Calculations on Tl3CrTe3 (space group P63/m) with r²SCAN yield a magnetic moment per formula unit of 0.00 μB.

With r²SCAN+rVV10, we obtain for K2SnS2 (space group P21/c) a total magnetic moment per formula unit of 0.00 Bohr magnetons.

Calculations on CaAgSF (space group Pccm) with r²SCAN+rVV10 yield a magnetic moment of 0.00 μB/formula unit.

With r²SCAN, we obtain for Si11N12 (space group I-43m) a total spin moment per formula unit of 0.00 μB.

Calculations on BaLa5Ir3 (space group Pbca) with r²SCAN yield a net magnetic moment of 0.00 μB per formula unit.

With r²SCAN, we obtain for K2YHf2O2N3 (space group R-3m) a total spin moment of 0.00 μB per formula unit.

With r²SCAN+rVV10, we obtain for Li4CuAgSb2 (space group Pmma) a magnetic moment of 0.00 μB/formula unit.

Calculations on TlUF6 (space group R-3) with LDA (remark: another spin order may be lower) yield a total magnetic moment of 1.00 μB/formula unit.

Calculations on Sr3As4 (space group Fdd2) with r²SCAN+rVV10 yield a total spin moment of 0.00 μB/formula unit.

With HSE, we obtain for Ga2SiO5 (space group P21/m) a total spin moment per formula unit of 0.00 μB.

Calculations on LuNi2C (space group P6222) with GGA-PBE yield a magnetic moment per formula unit of 0.00 μB.

With r²SCAN, we obtain for A-site-ordered spinel CuInCr4Se8 a magnetic moment of 12.00 μB/formula unit.